First-principles data

According to r2SCAN+rVV10, antifluorite Rb2Te (Fm-3m) has an energy above the convex hull of 8 meV/atom, a cohesive energy per atom of 2.58 eV/atom, a D<sub>calc</sub> of 3.26 g/cm³ and a SOC-corrected formation energy of -1.186 eV/atom. Measurements on Rb2Te (phase not stated) find a density of 3.62 g/cm³ (pycnometric).
According to r²SCAN, InSrBa<sub>2</sub> (P4/mmm) has a magnitude of the Sr quadrupole coupling constant of 15.0 MHz, a highest NQR transition frequency for Sr of 2.49 MHz, a V<sub>zz</sub>(In) of -3.37 ×10²¹ V/m², an In-site field-gradient asymmetry parameter of 0.00, a magnitude of the In quadrupole coupling constant of 62.9 MHz and a highest NQR transition frequency for In of 10.5 MHz.
According to r²SCAN, Y5Ir3 (P4/ncc) has an Y 4d projected DOS at the Fermi level (states/eV per Y atom) of 0.70 and an Ir 5d projected DOS at the Fermi level (states/eV per Ir atom) of 0.18.
According to r2SCAN+rVV10, Fe<sub>2</sub>Tl<sub>3</sub>Se<sub>4</sub> (C2/m) has a magnitude of the spin contribution to the iron magnetic moment in the presence of SOC of 3.28 Bohr magnetons.
At the r²SCAN level, Zn<sub>5</sub>Ir<sub>4</sub> (I4/mmm) shows an average net Bader charge per Ir atom of -0.53 e and an average net Bader charge per Zn atom of 0.42 e.
According to MS0, Ge substituting for As in InAsS4 (I-4) (1 in 5) (remark: doubtful: it includes the strain energy of another functional's geometry) has a substitution energy of 0.4 eV.
According to r2SCAN+rVV10, P-4m2 InGaP<sub>2</sub>(001) [zincblende (100)]/I-42d MgGeP<sub>2</sub>(001) has a minimum atom–atom separation across the interface of 2.34 Å.
According to WC, Mn3Co4Ga (P4/mmm) (remark: doubtful: it includes the strain energy of another functional's geometry) has a formation energy of -0.1 eV/atom.
At the r²SCAN level, PdRb<sub>2</sub>F<sub>3</sub>Cl (Amm2) shows a lowest optical-branch frequency at the BZ center (negative for an imaginary mode) of 69.05 cm⁻¹, a ⟨ε<sub>∞</sub>⟩ of 2.430 and a zero-frequency electronic refractive index (directional average) of 1.559.
According to r²SCAN, W<sub>5</sub>Ta (C2/m) has an average net Bader charge per Ta atom of 0.79 e and an average net Bader charge per W atom of -0.16 e.
At the r2SCAN+U level, GdMnO3 (Pnma) shows a bandgap pressure coefficient α<sub>P</sub> of -35.5 meV/GPa, a theoretical volume deformation potential of the band gap a<sub>V</sub> of 5.75 eV, a theoretical direct-gap volume deformation potential a<sub>V</sub> of 5.70 eV, a d ln M/d ln V of 0.08 and a bulk modulus B of 162 GPa. As measured, it has a bulk modulus of 190 GPa (orthorhombic distorted perovskite, powder, 298 K, Birch-Murnaghan fit, synchrotron high-pressure XRD).
According to r²SCAN, SrSn(SO4)2 (P-3) has a formation energy of -1.9 eV/atom.
At the r2SCAN+rVV10 shifted to the HSE06 gap level, ferroelectric sulphate of ammonia shows an a-axis refractive index at 589 nm of 1.55, a refractive index n<sub>b</sub> at 589 nm of 1.55 and a refractive index for 589 nm light polarised parallel to the c-axis of 1.56. In the lab, (NH4)2SO4 (phase not stated) shows a refractive index of 1.52 (single crystal, visible region).
At the r²SCAN level, a (100) slab of Pt<sub>4</sub>Rh<sub>4</sub>Mo (I4/mmm) (16.3-Å-thick slab) shows a WF of 5.1 eV.
At the r2SCAN+rVV10 level, I4/mcm Ta2Si(112) on F-43m ZnTe(111)B, fit 2 shows a closest atomic contact across the interface of 2.47 Å.
According to HSE06, a (110) slab of AuSc (t ≈ 14 Å, outermost Sc atoms replaced with Li) has an electronic density of states near the Fermi level (within about 0.2 eV) of 0.479 states/eV per atom.
According to HSE06, a (01-15) slab of BaNi<sub>3</sub>V<sub>2</sub>O<sub>10</sub>H<sub>2</sub> (R-3m) (a half layer of Ni termination above 2 O and O, from the bulk band edges) has a surface IP of 6.6 eV.
According to r²SCAN, Ti2WZn (P4/mmm) has a real part ε<sub>1</sub> of the complex permittivity for 633 nm light of 5.4 and an absorptive part ε<sub>2</sub> of the complex permittivity for 633 nm light of 22.
At the HSE06 level, a neutral Sc vacancy defect (next to 4 Cu and 8 Sc) in Cu<sub>2</sub>Sc<sub>5</sub> (C2/c) (28-site supercell) shows an electronic density of states near the Fermi level (within about 0.4 eV) of 0.705 states/eV per atom.
According to r2SCAN+rVV10, Cr<sub>5</sub>LiTe<sub>8</sub> (F-43m) has an average net Bader charge per Li atom of 0.86 e, an average net Bader charge per Cr atom of 0.98 e and an average net Bader charge per Te atom of -0.72 e.
According to r2SCAN+U, perovskite sodium iron trifluoride has a Na-projected ⟨ω<sub>ph</sub>⟩ of 182 cm⁻¹, a Fe-projected ⟨ω<sub>ph</sub>⟩ of 221 cm⁻¹ and a F-projected ⟨ω<sub>ph</sub>⟩ of 258 cm⁻¹.
According to r²SCAN, Ir<sub>4</sub>EuB<sub>4</sub> (P4<sub>2</sub>/n) has a shear modulus of elasticity of 81.3 GPa, an elastic modulus of 219 GPa, a Poisson's ratio σ of 0.35, a D<sub>calc</sub> of 13.8 g/cm³, a bulk modulus B of 234 GPa and an elastic anisotropy (universal index) of 0.41.
According to HSE06+SOC, the InAs/Ga<sub>0.6875</sub>Al<sub>0.3125</sub>Sb interface, (001) orientation, at the in-plane lattice constant of AlSb has a conduction band offset of Ga0.6875Al0.3125Sb with respect to InAs of 1.12 eV, a valence band offset of InAs with respect to Ga0.6875Al0.3125Sb of -0.417 eV, a theoretical bandgap of InAs of 0.175 eV and a theoretical bandgap of Ga0.6875Al0.3125Sb of 0.880 eV.
According to r²SCAN, ScAsS (Pnma) has a formation energy of -1.5 eV/atom.